Simulation summary

Compound, Space group, Functional, Result
Ir₂Ru, Immm, BEEF-vdW, volume of the conventional unit cell (Z = 2) 86.30 Å³
Ga₃LaMn, Pm3̄m, SCAN, unit cell volume (5 atoms) 100.5 Å³
MnRh5In4, P4/mmm, DFT (r2SCAN), unit cell volume (Z = 1) 159.8 Å³
Cr₂O₆Ti, P4₂/mnm, r²SCAN+U, volume of the unit cell (18 atoms) 176.8 Å³; volume per atom 9.820 Å³